First-principles data

| Compound | Symmetry | Method | Remark | Result |
|---|---|---|---|---|
| calcium tin telluride Ca3SnTe4 | P4/mmm, tetragonal | r²SCAN with spin–orbit coupling | The undoped crystal's own electrons and holes change the coefficient by 10 μV/K or more up to 10¹⁸ per cm³ at 900 K, and the second set's often at heavier doping and lower temperature too. Those values hang on the gap, and on giving electrons and holes the same relaxation time. r2SCAN usually makes a gap too narrow. HSE06 gives these bands a gap of 0.86 eV | ratio of electrical conductivity to relaxation time at 600 K without doping 0.015 ×10¹⁸ per Ω m s; ratio of electrical conductivity to relaxation time at 900 K without doping 0.22 ×10¹⁸ per Ω m s |
| intermetallic HfFeIrAl | F-43m, cubic | r²SCAN with spin–orbit coupling | The undoped crystal's own electrons and holes change the coefficient by 10 μV/K or more up to 10¹⁹ per cm³ at 600 K and up to 10²⁰ at 900 K, and the second set's often at heavier doping and lower temperature too. Those values hang on the gap, and on giving electrons and holes the same relaxation time. HSE06 gives these bands a gap of 1.40 eV | ratio of electrical conductivity to relaxation time at room temperature without doping 0.00092 ×10¹⁸ per Ω m s; ratio of electrical conductivity to relaxation time at 600 K without doping 0.19 ×10¹⁸ per Ω m s; ratio of electrical conductivity to relaxation time at 900 K without doping 1.4 ×10¹⁸ per Ω m s |
| nickel rhodium phosphide NiRhP | P4/nmm, tetragonal | r²SCAN with spin–orbit coupling | The undoped crystal's own electrons and holes change the coefficient by 10 μV/K or more up to 10²¹ per cm³ at 300 K, up to 10²¹ at 600 K and up to 10²¹ at 900 K, and the second set's often at heavier doping and lower temperature too. Those values, of which some even have their sign reversed, hang on the overlap, and on giving electrons and holes the same relaxation time. r2SCAN can close a real gap | undoped conductivity σ along lattice vector a divided by scattering time τ at room temperature 210 ×10¹⁸ per Ω m s; undoped conductivity σ along lattice vector a divided by scattering time τ at 600 K 210 ×10¹⁸ per Ω m s; undoped conductivity σ along lattice vector a divided by scattering time τ at 900 K 210 ×10¹⁸ per Ω m s; relaxation-time-normalized electrical conductivity of the undoped crystal parallel to the c axis at room temperature 190 ×10¹⁸ per Ω m s; relaxation-time-normalized electrical conductivity of the undoped crystal parallel to the c axis at 600 K 190 ×10¹⁸ per Ω m s; relaxation-time-normalized electrical conductivity of the undoped crystal parallel to the c axis at 900 K 190 ×10¹⁸ per Ω m s |
| Ag3PO4 (silver(I) phosphate) | I-42m, tetragonal | HSE06 with spin–orbit coupling | - | ratio of electrical conductivity to relaxation time at 900 K without doping 0.00038 ×10¹⁸ per Ω m s |
| B2 lead sulphide | - | HSE06 with spin–orbit coupling | - | ratio of electrical conductivity to relaxation time at room temperature without doping 120 ×10¹⁸ per Ω m s; ratio of electrical conductivity to relaxation time at 600 K without doping 120 ×10¹⁸ per Ω m s; ratio of electrical conductivity to relaxation time at 900 K without doping 130 ×10¹⁸ per Ω m s |
| Sn2Cd2AsP3 | C2, monoclinic | r²SCAN with spin–orbit coupling | The undoped crystal's own electrons and holes change the coefficient by 10 μV/K or more up to 10¹⁸ per cm³ at 900 K, and the second set's often at heavier doping and lower temperature too. Those values hang on the gap, and on giving electrons and holes the same relaxation time. r2SCAN usually makes a gap too narrow. HSE06 gives these bands a gap of 0.99 eV | electrical conductivity per relaxation time σ/τ of the undoped material in its most conductive direction at 600 K 0.0084 ×10¹⁸ per Ω m s; electrical conductivity per relaxation time σ/τ of the undoped material in its most conductive direction at 900 K 0.12 ×10¹⁸ per Ω m s; second-largest eigenvalue of the σ/τ tensor at zero doping and 600 K 0.0077 ×10¹⁸ per Ω m s; second-largest eigenvalue of the σ/τ tensor at zero doping and 900 K 0.11 ×10¹⁸ per Ω m s; smallest principal value of intrinsic σ/τ at 600 K 0.0073 ×10¹⁸ per Ω m s; smallest principal value of intrinsic σ/τ at 900 K 0.10 ×10¹⁸ per Ω m s |
| tetragonal AIS | - | HSE06 with spin–orbit coupling | - | ratio of electrical conductivity to relaxation time at 900 K without doping 0.00057 ×10¹⁸ per Ω m s |
| NaAsS2 | P21/c | r²SCAN with spin–orbit coupling | - | ratio of electrical conductivity to relaxation time at 900 K without doping 0.00083 ×10¹⁸ per Ω m s |
| yttrium carbide Y4C7 | P2_1/c, monoclinic | HSE06 with spin–orbit coupling | - | smallest principal value of intrinsic σ/τ at room temperature 0.00040 ×10¹⁸ per Ω m s; smallest principal value of intrinsic σ/τ at 600 K 0.027 ×10¹⁸ per Ω m s; smallest principal value of intrinsic σ/τ at 900 K 0.16 ×10¹⁸ per Ω m s |
| CdAg2GeTe2Se2 | Fmm2, orthorhombic | r²SCAN with spin–orbit coupling | The undoped crystal's own electrons and holes change the coefficient by 10 μV/K or more up to 10¹⁹ per cm³ at 300 K, up to 10²⁰ at 600 K and up to 10²⁰ at 900 K, and the second set's often at heavier doping and lower temperature too. Those values, of which some even have their sign reversed, hang on the gap, and on giving electrons and holes the same relaxation time. r2SCAN usually makes a gap too narrow. HSE06 gives these bands a gap of 0.41 eV | undoped conductivity σ along lattice vector a divided by scattering time τ at room temperature 0.65 ×10¹⁸ per Ω m s; undoped conductivity σ along lattice vector a divided by scattering time τ at 600 K 2.2 ×10¹⁸ per Ω m s; undoped conductivity σ along lattice vector a divided by scattering time τ at 900 K 4.8 ×10¹⁸ per Ω m s; ratio of b-axis electrical conductivity to relaxation time at room temperature without doping 0.33 ×10¹⁸ per Ω m s; ratio of b-axis electrical conductivity to relaxation time at 600 K without doping 1.2 ×10¹⁸ per Ω m s; ratio of b-axis electrical conductivity to relaxation time at 900 K without doping 2.4 ×10¹⁸ per Ω m s |
| yttrium silver silicide YAgSi | P-62m, hexagonal | HSE06 with spin–orbit coupling | - | undoped conductivity σ along lattice vector a divided by scattering time τ at room temperature 17 ×10¹⁸ per Ω m s; undoped conductivity σ along lattice vector a divided by scattering time τ at 600 K 20 ×10¹⁸ per Ω m s; undoped conductivity σ along lattice vector a divided by scattering time τ at 900 K 24 ×10¹⁸ per Ω m s; relaxation-time-normalized electrical conductivity of the undoped crystal parallel to the c axis at room temperature 60 ×10¹⁸ per Ω m s; relaxation-time-normalized electrical conductivity of the undoped crystal parallel to the c axis at 600 K 67 ×10¹⁸ per Ω m s; relaxation-time-normalized electrical conductivity of the undoped crystal parallel to the c axis at 900 K 76 ×10¹⁸ per Ω m s |
| AgHg2GaS4 | I-42m | HSE06 with spin–orbit coupling | - | undoped conductivity σ along lattice vector a divided by scattering time τ at 900 K 0.0052 ×10¹⁸ per Ω m s; relaxation-time-normalized electrical conductivity of the undoped crystal parallel to the c axis at 900 K 0.0052 ×10¹⁸ per Ω m s |
| AgGaTe2 (silver gallium telluride) | P-4m2, tetragonal | r²SCAN with spin–orbit coupling | The undoped crystal's own electrons and holes change the coefficient by 10 μV/K or more up to 10¹⁹ per cm³ at 300 K, up to 10¹⁹ at 600 K and up to 10²⁰ at 900 K, and the second set's often at heavier doping and lower temperature too. Those values, of which some even have their sign reversed, hang on the gap, and on giving electrons and holes the same relaxation time. r2SCAN usually makes a gap too narrow. HSE06 gives these bands a gap of 0.31 eV | ratio of electrical conductivity to relaxation time at room temperature without doping 0.37 ×10¹⁸ per Ω m s; ratio of electrical conductivity to relaxation time at 600 K without doping 1.6 ×10¹⁸ per Ω m s; ratio of electrical conductivity to relaxation time at 900 K without doping 3.8 ×10¹⁸ per Ω m s |
| vanadium molybdenum oxide V2MoO8 | Cmm2, orthorhombic | r²SCAN with spin–orbit coupling | The undoped crystal's own electrons and holes change the coefficient by 10 μV/K or more up to 10¹⁸ per cm³ at 900 K, and the second set's often at heavier doping and lower temperature too. Those values hang on the gap, and on giving electrons and holes the same relaxation time. r2SCAN usually makes a gap too narrow. HSE06 gives these bands a gap of 2.12 eV | undoped conductivity σ along lattice vector a divided by scattering time τ at 600 K 0.00026 ×10¹⁸ per Ω m s; undoped conductivity σ along lattice vector a divided by scattering time τ at 900 K 0.019 ×10¹⁸ per Ω m s; ratio of b-axis electrical conductivity to relaxation time at 600 K without doping 2e-05 ×10¹⁸ per Ω m s; ratio of b-axis electrical conductivity to relaxation time at 900 K without doping 0.00093 ×10¹⁸ per Ω m s; relaxation-time-normalized electrical conductivity of the undoped crystal parallel to the c axis at 600 K 0.00014 ×10¹⁸ per Ω m s; relaxation-time-normalized electrical conductivity of the undoped crystal parallel to the c axis at 900 K 0.0099 ×10¹⁸ per Ω m s |
| Cu2InBSe4 | I-4 | HSE06 with spin–orbit coupling | - | ratio of electrical conductivity to relaxation time at 900 K without doping 0.00022 ×10¹⁸ per Ω m s |
| strontium calcium indium arsenide Sr2CaIn2As4 | C2/m, monoclinic | r²SCAN with spin–orbit coupling | The undoped crystal's own electrons and holes change the coefficient by 10 μV/K or more up to 10¹⁸ per cm³ at 600 K and up to 10¹⁹ at 900 K, and the second set's often at heavier doping and lower temperature too. Those values, of which some even have their sign reversed, hang on the gap, and on giving electrons and holes the same relaxation time. r2SCAN usually makes a gap too narrow. HSE06 gives these bands a gap of 0.73 eV | ratio of electrical conductivity to relaxation time at room temperature without doping 0.00029 ×10¹⁸ per Ω m s; ratio of electrical conductivity to relaxation time at 600 K without doping 0.070 ×10¹⁸ per Ω m s; ratio of electrical conductivity to relaxation time at 900 K without doping 0.57 ×10¹⁸ per Ω m s |